| formula | space group | theory | hole Fermi surface complexity factor (HSE06) | m_h* in the lightest direction (HSE06) [m0] | m_h* in the heaviest direction (HSE06) [m0] | minimum vertical separation between the two highest valence bands near the VBM (HSE06) [eV] | assured hole complexity factor calculated with the HSE06 hybrid functional | assured HSE06 hole DOS effective mass [m0] |
|---|---|---|---|---|---|---|---|---|
| Ag2S3 | Fdd2 | HSE06 | 1.1 | 0.36 | 0.89 | 0.53 | 1.1 | 0.63 |